orthorhombic GaY₄Se₃ [Cmmm, orthorhombic]
functional: r2SCAN
average Bader charge of Y: 1.71 e
average Bader charge of Ga: -2.14 e
average Bader charge of Se: -1.56 e

KMgFe(PO4)2 [P21/c]
functional: r²SCAN+U
average Bader charge of K: 0.90 e
average Bader charge of Mg: 1.78 e
average Bader charge of Fe: 2.00 e
average Bader charge of P: 3.88 e
average Bader charge of O: -1.56 e

painite (CaAl₉ZrO₁₈B)
functional: r2SCAN
average Bader charge of Ca: 1.63 e
average Bader charge of Al: 2.59 e
average Bader charge of Zr: 2.68 e
average Bader charge of B: 2.43 e
average Bader charge of O: -1.67 e

tetragonal ordered Mg₂.₅Zn₀.₅Sn₂ [P4/mmm, tetragonal]
functional: r2SCAN
average Bader charge of Mg: 1.48 e
average Bader charge of Zn: -1.40 e
average Bader charge of Sn: -1.49 e

Hf2TiN3 [Immm]
functional: r2SCAN
average Bader charge of Hf: 2.13 e
average Bader charge of Ti: 1.65 e
average Bader charge of N: -1.97 e

triclinic Sn₄GaAu₅ [P1, triclinic]
functional: r2SCAN
average Bader charge of Au: -0.69 e
average Bader charge of Ga: 0.64 e
average Bader charge of Sn: 0.70 e

cubic Cu₅Pd₅B₂ [F4̄3m, cubic]
functional: r2SCAN
average Bader charge of Pd: -0.21 e
average Bader charge of Cu: 0.14 e
average Bader charge of B: 0.17 e

rhombohedral Au₂Pd₇La₃ [R3̄m, rhombohedral]
functional: r2SCAN
average Bader charge of La: 1.54 e
average Bader charge of Pd: -0.51 e
average Bader charge of Au: -0.52 e

cubic SrK₆Br₈ [Fm3̄m, cubic]
functional: r²SCAN+rVV10
average Bader charge of K: 0.84 e
average Bader charge of Sr: 1.57 e
average Bader charge of Br: -0.83 e

MgHf [P4/nmm]
functional: r2SCAN
average Bader charge of Mg: 0.70 e
average Bader charge of Hf: -0.61 e

monoclinic Al₃Pt₂Y [C2/m, monoclinic]
functional: r2SCAN
average Bader charge of Y: 1.81 e
average Bader charge of Pt: -3.54 e
average Bader charge of Al: 1.76 e

monoclinic Au₃Ti₄Zr₂N₃ [C2/c, monoclinic]
functional: r2SCAN
average Bader charge of Zr: 1.77 e
average Bader charge of Ti: 1.56 e
average Bader charge of Au: -1.32 e
average Bader charge of N: -1.94 e